Compound, Space group, Case, Theory, Result
MoAs2 (molybdenum diarsenide), #12, "(110) surface, 6.1 Å thin film", PET-OMat-S (machine-learned potential), surface energy per unit area 1.1 J m-2
RhPd3As2, #72, -, r²SCAN, spectral extent of optical hyperbolicity 0.00 eV; mean imaginary dielectric constant ε₂ due to interband transitions at wavelengths of 800 to 2500 nm 24